DFT results

cristobalite-type BPO4 [I-4], +3% biaxial strain in the (100) plane, other dimensions held / optB88-vdW / strain energy: 12.06 meV/atom / mean biaxial stress (tension positive): 5.986 GPa
SrHfP2 [R-3m] / r²SCAN+rVV10 / net spin moment: 0.00 Bohr magnetons per atom
B1 In3 P4 [P-43m] / PBEsol (remark: doubtful) / average high-frequency dielectric constant: 13.43 / zero-frequency electronic refractive index (directional average): 3.664
SrPb3GeSe5 [R3m] / r²SCAN+rVV10 / net spin moment: 0.00 Bohr magnetons per atom
Be1 Ga2 Pt2 Si1 [P-4m2] / r²SCAN / heat of formation: -0.56 eV per atom
zinc-blende ZnS, (001)-plane biaxial strain: +1.6% / PBEsol / harmonic mean of the directional hole effective masses: 0.350 m₀ / isotropic shear modulus μ (Hill approximation): 34.43 GPa / E<sub>VRH</sub>: 89.69 GPa / strain energy: 2.226 meV/atom / Poisson's ratio (Hill): 0.303 [measured: unstrained ZnS (F-43m): Young's modulus 74.5 GPa (Cleartran grade); unstrained ZnS (zincblende, F-43m): hole mass 0.59 m_e (300 K), Poisson's ratio 0.318 (polycrystal, CVD multispectral grade); unstrained ZnS (β, F-43m): shear modulus 31.8 GPa (polycrystal)]
Cl6 Li2 Pd1 [R-3] / HSE06 / theoretical electronic band gap: 2.55 eV
Be1 C1 N2 [P6<sub>3</sub>/mmc] / r²SCAN+rVV10 / V/N: 8.1 Å3/atom
cubic cesium cadmium chloride [Pm-3m], at a pressure of 1 GPa / PBEsol / lowest q = 0 optical phonon frequency ν<sub>opt</sub> (minus sign if imaginary): 46.41 1/cm
GaAlW2O8 [Cm] / r²SCAN, of the electrons alone, at long wavelengths / index of refraction (n): 2.366 / double refraction: 0.560
boron trichloride [P6<sub>3</sub>/m] / r²SCAN / net spin moment: 0.00 Bohr magnetons per atom
lithium indium telluride [P-4m2] / r²SCAN+rVV10 / heat of formation: -0.74 eV per atom
YLF [P4/nbm] / r²SCAN / average surface energy of the equilibrium crystal shape: 0.64 J/m^2 / flatness of the equilibrium crystal habit: 1.3 / elongation of the Wulff shape: 1 / formation energy E<sub>f</sub> of 5 nm NPs: -3.987 eV per atom
B1 In1 N2 [P-4m2], (001)-plane biaxial strain: -1% / PBEsol on HSE06 bands with spin–orbit coupling / electron mobility averaged over all directions at 300 K: 687.0 cm²/Vs / electron mobility (strain-plane average, 300 K): 675.7 cm²/Vs / cross-plane electron mobility (normal to the strained plane, 300 K): 709.6 cm²/Vs / Tr(μ<sub>h</sub>)/3 at T = 300 K: 83.90 cm²/Vs / ⟨μ<sub>h</sub>⟩ in the strained plane (300 K): 84.64 cm²/Vs / hole mobility perpendicular to the strained plane at 300 K: 82.42 cm²/Vs
double perovskite Pb<sub>2</sub>MgTeO<sub>6</sub> [Fm-3m] / r²SCAN / ρ<sub>calc</sub>: 8.64 g/cm³ / decomposition energy ΔE<sub>d</sub> (compound minus competing phases): 6 meV/atom / cohesive energy (E<sub>coh</sub>): 4.28 eV per atom
F4 Mn1 Ni1 [P-42<sub>1</sub>m] / HSE06 / largest local moment: 4.25 μB / saturation magnetisation μ_0M_s: 0.00 T / energetic preference for ferromagnetism over the lowest-lying alternative ordering: -24 meV per magnetic atom
Ge1 In2 O7 Si1 [Cm] / AM05 (remark: doubtful) / harmonic mean of the directional hole effective masses: 2.334 m₀
Cu1 K1 Te1 [P4/nmm] / PBEsol / heat of formation: -0.50 eV per atom
Co2 Cs1 O5 Rb1 [R3] / r²SCAN / ρ<sub>calc</sub>: 3.63 g/cm³ / cohesive energy (E<sub>coh</sub>): 4.13 eV per atom
Al4P3As [P-4m2] / PBEsol / lowest q = 0 optical phonon frequency ν<sub>opt</sub> (minus sign if imaginary): 92.47 1/cm / average high-frequency dielectric constant: 8.637 / directionally averaged lattice thermal conductivity κ<sub>L</sub> at 300 K: 42.66 W/m-K / basal-plane (⊥ c) lattice thermal conductivity at T = 300 K: 48.16 W/m-K / lattice thermal conductivity in the c direction at 300 K: 31.66 W/m-K / direction-averaged lattice contribution to the thermal conductivity at 300 K with every element isotopically pure: 42.66 W/m-K
Ge2 Si2 Ta1 W1 [P4/mmm] / PBEsol / heat of formation: -0.31 eV per atom
YZn2 [Imma] / phonons alone in PBEsol, at 300 K / electron mean free path at 300 K: 4.7 nm
S2 Se1 Te1 Zn4 [P-4m2], superlattice period 1 + 1 / PBEsol / V/N: 22.0 Å3/atom
Au1 Ga1 Ge1 Se4 [I-4] / r²SCAN+rVV10 / heat of formation: -0.36 eV per atom